Calculated properties

LDA predicts that the osmium ruthenium boride OsRu<sub>3</sub>B<sub>8</sub> [Amm2] has a unit cell volume (Z = 2) of 209.5 Å³ and a volume per atom of 8.730 Å³.